HSE06 run on Nb₂TaMo₂W₄ (C2/m) (remark: doubtful: it includes the strain energy of another functional's geometry) finished: ΔH_mix relative to Nb₂TaW₆ (C2/m) and Nb₂TaMo₆ (C2/m) = -1.069 meV/atom